Computed values

[r2SCAN+rVV10] LuSb3O8 in C2: unit cell volume = 298.3 Å³, number of formula units Z = 2, volume per atom = 12.43 Å³
[LDA] TiReFeCo in No. 99: cell volume V (4 atoms) = 48.97 Å³
[r2SCAN] Sc3Ru2Co in Cmmm: volume of the unit cell = 190.2 Å³, number of formula units Z = 2, volume per atom = 15.85 Å³
[r2SCAN+rVV10] ScHSSe in Cmc21: cell volume V = 347.3 Å³, number of atoms in the cell = 16
[r2SCAN+rVV10] Tl2Ta3S6 in No. 155: volume of the unit cell (hexagonal axes) = 705.5 Å³, number of atoms in the cell = 33, volume per atom = 21.38 Å³
[LDA] Ga2AlSb3 in No. 156: unit cell volume = 167.9 Å³, number of atoms in the cell = 6
[r2SCAN+rVV10] Sr3PF3 in Pm-3m: volume of the unit cell (7 atoms) = 175.8 Å³
[WC] CdZnSe2 in Cm: unit cell volume (16 atoms) = 408.4 Å³